With HSE, we obtain for BaNbV2O8 [C2/m] a calculated band gap in one spin channel of 4.51 eV.
With r²SCAN, we obtain for Pb3SiO8(02-21) surface [P3_221] (remark: perhaps lowered by a distortion) a surface energy γ of 0.4 J/m2.
Calculations on neutral Se_Ag (site 2 of 3) in Ag5SnSe6 [C2/m] (36-atom cell, from the pure elements) with r²SCAN yield an E_form of 0.6 eV.
With r²SCAN, we obtain for Ti2NbC [C2/m] a product of resistivity and electron mean free path along the least favourable axis of 20.5 ×10⁻¹⁶ Ω m².
With r2SCAN with HSE06 band edges, we obtain for V_Al in sillimanite (Al2SiO5) [Pnma] (site 4a at 0 0 0) a N_unpaired (q = -2) of 1 and a N_unpaired (q = -3) of 0.00.
With GGA-PBEsol, we obtain for MgCu2O3 [Pmmn] (-1% uniaxial strain along [100]) a strain energy per atom of 0.959 meV/atom and a σ_uniaxial (tensile > 0) of -2.851 GPa.
With r2SCAN + spin-orbit coupling, we obtain for zeta-V2O5 [C2/m] (remark: The holes are so heavy that they may hop rather than move in bands, which the calculation assumes) an intrinsic Seebeck coefficient at 900 K with DOS scattering of -837 μV K⁻¹.
With r2SCAN+U shifted to the HSE06 gap, we obtain for PbVO3 [P4mm] an E_onset (direct absorption, α = 1/μm) of 3.34 eV, a calculated onset energy in excess of the band gap Eg of 0.15 eV, an E_onset (direct absorption, α = 10/μm) of 3.60 eV, an α_dir(589 nm) of 0.00 per μm and a photovoltaic efficiency limit of a 0.5 μm film from direct optical transitions of 1.8 %.
Calculations on LaPd3Sn2 [C2/m] with r²SCAN yield a plasma frequency ωp of 2.80 eV, a square root of the mean-square Fermi velocity of 3.69 ×10⁵ m/s, a figure of merit ρ0λ of 25.2 ×10⁻¹⁶ Ω m², a minimum plasma frequency of 2.40 eV, a maximum plasma frequency of 3.26 eV and a ρ × λ (best axis) of 19.3 ×10⁻¹⁶ Ω m².
Calculations on P vacancy in Sr5P8 [C2/m] (site 4i at 0.45 0 0.34) with HSE (remark: further charges may be stable) yield a transition level (-/+) above Ev of 1.82 eV and a transition level (-/+) below Ec of 0.05 eV.
With r²SCAN, we obtain for ZrTaOs(110) surface [Imma] a surface energy γ of 2.7 J/m2.
With r²SCAN, we obtain for SrSnSiO5 [C2/c] (at 300 K) an intragrain lattice thermal conductivity along a for a grain size of 100 nm of 2.4 W m⁻¹ K⁻¹, a lattice thermal conductivity along the b axis within a single 100 nm grain of 2.3 W m⁻¹ K⁻¹ and a c-axis lattice thermal conductivity of a single 100 nm grain of 2.0 W m⁻¹ K⁻¹.
Calculations on Nd2Co(SO4)2(TeO3)2 [P-1] (at 300 K) with r2SCAN+U yield a phonon frequency at 50% of cumulative κ_lat (grain size 100 nm) of 49 1/cm.
With r²SCAN, we obtain for Yb(SeO3)F (ytterbium selenite fluoride) [P2_1/c] a number of 5d electrons per ytterbium atom in filled states of 1.1, an Yb 5d-band center vs. VBM (occupied states) of -3.84 eV, a number of 4f electrons per ytterbium atom in filled states of 13, an Yb 4f-band center vs. VBM (occupied states) of -1.62 eV, a number of 4p electrons per selenium atom in filled states of 2.1 and a Se 4p-band center vs. VBM (occupied states) of -4.84 eV.
Calculations on Al2GeSe [I-42d] with r²SCAN (remark: signs depend on the cell's orientation) yield an electronic contribution to the electro-optic coefficient r63 of 2.35 pm/V and an electronic contribution to the electro-optic coefficient r41 of 2.26 pm/V.
Calculations on Hg_Cu in Cu2HgO4 [I4_1/a] with HSE yield a donor level (0/+) above Ev of 0.88 eV and a donor level (0/+) below Ec of 0.72 eV.
With r2SCAN with HSE06 band edges, we obtain for Si_B in zinc blende boron nitride (in the growth that favours it most) (remark: further charges may be stable) a formation energy at the VBM for charge state +1 of -0.40 eV.
Calculations on holes in 2H-zinc selenide with r2SCAN + spin-orbit coupling yield a Seebeck coefficient (1e+18 cm⁻³ doping, 900 K) of 662 μV K⁻¹, a Seebeck coefficient (1e+19 cm⁻³ doping, 900 K) of 465 μV K⁻¹, a Seebeck coefficient (1e+20 cm⁻³ doping, 900 K) of 273 μV K⁻¹ and a Seebeck coefficient (1e+21 cm⁻³ doping, 900 K) of 122 μV K⁻¹.
With r²SCAN, we obtain for Sr7Ru4O19 [C2/m] an enthalpy of formation of -2.1 eV atom⁻¹.
With DD-RSH-CAM, we obtain for H_i in triclinic magnesium pyrovanadate an E_ZPL (hole capture, initial charge -1) of 3.33 eV, a Franck–Condon shift for hole capture at charge -1 of 1.51 eV, a PL peak position for radiative hole capture by the -1 charge state of 1.82 eV and an emission linewidth at 300 K for hole capture by the -1 charge state of 0.88 eV.
With r2SCAN shifted to the HSE06 gap, we obtain for Ba4GaTaO8 [Cmmm] a long-wavelength refractive index of 1.99, a high-frequency dielectric constant of 3.98, an index of refraction at 589 nm of 2.03, an optical anisotropy Δn in the long-wavelength limit of 0.014, a birefringence Δn at 589 nm of 0.015 and an Abbe coefficient of 37.
With LDA, we obtain for NiTi [P21/m] an average DOS within approximately ±0.2 eV of the Fermi level of 0.761 states/eV per atom and an average band velocity magnitude at EF of 1.962 10⁵ m/s.
Calculations on O on N's site next to interstitial N in wurtzite AlN [P63mc] with HSE (remark: O_N–N_i(-2) has rearranged away from the named sites) yield a transition level (2-/0) above Ev of 3.33 eV and a transition level (2-/0) below Ec of 2.27 eV.
Calculations on Sr14Cu13As14 [P-6] (no spin) with r²SCAN yield a calculated density of 5.51 g/cm^3, an energy of cohesion of 3.79 eV atom⁻¹ and a N(EF) of 0.11 per eV per atom.
Calculations on Ti_Ta in Li4Ta3NbO12 [R3] (site 3a at 0 0 0.89) with HSE (remark: further charges may be stable) yield a transition level (-/3+) above Ev of 1.27 eV and a transition level (-/3+) below Ec of 3.92 eV.
Calculations on LiAlW2N4 [Pnnm] with r²SCAN yield a high-frequency dielectric constant ε∞ (r2SCAN) of 10.27.
With r²SCAN, we obtain for RuNi4Al5 [P4/mmm] an enthalpy of formation of -0.7 eV atom⁻¹.
With HSE06+D3, we obtain for CO2 (carbon dioxide) [R-3m] a lowest Γ-point phonon frequency excluding acoustic modes (imaginary reported as negative) of 132.6 1/cm.
With r²SCAN, we obtain for MnCoB2 [Pmn2_1] a Fermi-level density of states of 0.27 per eV per atom.
With r²SCAN, we obtain for orthorhombic nickel germanide [Pnma] (-2% uniaxial strain along [001]) a lowest Γ-point phonon frequency excluding acoustic modes (imaginary reported as negative) of 106.2 1/cm.
Calculations on NbNi2Ir [P4/mmm] with r²SCAN yield a real part of the dielectric constant at a wavelength of 633 nm of 7.8 and an imaginary part of the dielectric constant at a wavelength of 633 nm of 55.
With GW (G0W0 from r2SCAN), we obtain for CdSiSb2 [I-42d] a calculated band gap of 0.9 eV.